DFT results

[r²SCAN] LiAlB4C4 (Cmce, no. 64): mass density = 2.40 g/cm³, energy relative to the most stable decomposition products = 46 meV/atom, cohesive energy per atom = 6.22 eV atom⁻¹
[r²SCAN] Au2CdGeSeSTe2 (Cm, no. 8): mass density = 7.133 g/cm³, mean nearest-neighbour distance = 2.474 angstrom, lattice parameter a = 8.534 angstrom, lattice parameter b = 8.676 angstrom, length of lattice vector c = 7.300 angstrom, lattice parameter β (conventional cell) = 125.5 deg
[r²SCAN] LiZn2Ta2F15 (P2/c, no. 13): mass density = 4.88 g/cm³, energy relative to the most stable decomposition products = 33 meV/atom, cohesive energy per atom = 4.87 eV atom⁻¹
[r²SCAN] LuCrO3 (Pnma): mass density = 8.57 g/cm³, energy relative to the most stable decomposition products = -34 meV/atom, cohesive energy per atom = 6.42 eV atom⁻¹
[GGA-PBEsol] Nb2Ru3Co (R-3m, no. 166): mass density = 10.51 g/cm³, mean nearest-neighbour distance = 2.592 angstrom, lattice parameter a = 5.019 angstrom, length of lattice vector c = 11.91 angstrom, average nearest-neighbor distance at the 6-coordinate Ru site = 2.492 angstrom
[r2SCAN+rVV10] amorphous Ti60Ta31Ba9 oxide (remark: a learned potential made the glass): ρ = 5.506 g/cm³, elastic modulus (E) = 99.429 GPa, mean cation coordination number = 5.990, average bond distance = 2.077 angstrom, E_form = -3.237 eV atom⁻¹
[r²SCAN] ScCoIr2B2 (Cccm, no. 66): mass density = 11.75 g/cm³, mean nearest-neighbour distance = 2.272 angstrom, lattice parameter a = 5.183 angstrom, lattice parameter b = 9.248 angstrom, length of lattice vector c = 6.016 angstrom, mean separation ⟨d⟩ between iridium and its 4 closest neighbors = 2.151 angstrom
[r2SCAN+rVV10] VAsO3 (R-3, no. 148): mass density = 4.42 g/cm³, energy relative to the most stable decomposition products = 25 meV/atom, cohesive energy per atom = 5.31 eV atom⁻¹
[r²SCAN] La2Ni2Sn (Immm, no. 71): mass density = 7.667 g/cm³, mean nearest-neighbour distance = 2.760 angstrom, lattice parameter a = 4.449 angstrom, lattice parameter b = 5.775 angstrom, length of lattice vector c = 8.664 angstrom, average nearest-neighbor distance at the 10-coordinate Ni site = 2.981 angstrom
[r²SCAN] SrRuO3(O2) (C2/m, no. 12): mass density = 4.31 g/cm³, energy relative to the most stable decomposition products = 102 meV/atom, cohesive energy per atom = 4.64 eV atom⁻¹
[r2SCAN+rVV10] zinc-blende GaSb (F-43m): mass density = 5.59 g/cm³, energy relative to the most stable decomposition products = -206 meV/atom, cohesive energy per atom = 3.12 eV atom⁻¹; vs experiment: density 5.6137 g/cm³ (single crystal, 298 K), cohesive energy 587 kJ/mol (heats of formation)
[r²SCAN] Mn6Fe (C2/m, no. 12): mass density = 6.70 g/cm³, energy relative to the most stable decomposition products = 27 meV/atom, cohesive energy per atom = 3.41 eV atom⁻¹, density of states at the Fermi energy = 0.62 per eV per atom
[r²SCAN] W2B (I4/mcm, no. 140): mass density = 17.09 g/cm³, energy relative to the most stable decomposition products = -13 meV/atom, cohesive energy per atom = 7.64 eV atom⁻¹, density of states at the Fermi energy = 0.54 per eV per atom; vs experiment: density 17.09 g/cm³ (tetragonal, theoretical density)
[r2SCAN+rVV10] perovskite DyGaO3: mass density = 8.54 g/cm³, energy relative to the most stable decomposition products = 11 meV/atom
[r2SCAN+rVV10] LiPt2Al (Fm-3m, no. 225): mass density = 13.40 g/cm³, energy relative to the most stable decomposition products = 18 meV/atom, cohesive energy per atom = 5.37 eV atom⁻¹, density of states at the Fermi energy = 0.48 per eV per atom
[r2SCAN+rVV10] Sc4Se5 (C2/m): mass density = 4.81 g/cm³, energy relative to the most stable decomposition products = 5 meV/atom, cohesive energy per atom = 5.34 eV atom⁻¹, density of states at the Fermi energy = 0.40 per eV per atom